DFT-LDA gives FePd [R-3m] a total spin moment per formula unit of 3.21 μB.
r²SCAN predicts that Sr<sub>4</sub>Ni<sub>3</sub>F<sub>14</sub> [P-62m, hexagonal] (remark: another spin order may be lower) has a total spin moment of 2.00 μB per formula unit.
r²SCAN gives Ni<sub>5</sub>Ge [Cmme, orthorhombic] a net moment of 0.00 μB/formula unit.
r²SCAN predicts that Na<sub>3</sub>Ir<sub>4</sub>Ge<sub>4</sub> [I-43m, cubic] has a total spin moment per formula unit of 0.00 μB.